Simulation summary

Q: What does r2SCAN+DMFT at 600 K with a fixed double counting give for orthorhombic CoRu (Pmma)?
A: The sensitivity of the electrical resistivity to a factor-of-ten decrease in the assumed scattering rate is 73 %.

Task: estimate the r2SCAN+DMFT at 600 K with a fixed double counting result for Ta2MnFe3 (P63/mmc).
Answer: sensitivity of the electrical resistivity to a factor-of-ten decrease in the assumed scattering rate 44 %, DMFT-calculated S²/ρ in the PM phase at 600 K 0.0 μW/(cm K²) and κe(600 K) from paramagnetic DMFT 17.6 W/m·K

Task: estimate the r2SCAN+DMFT at 600 K with a fixed double counting result for hexagonal VPt₃ (P6₃/mmc) (double counting: fixed, bands: r2scan, kelvin: 600).
Answer: sensitivity of the electrical resistivity to a factor-of-ten decrease in the assumed scattering rate 73 %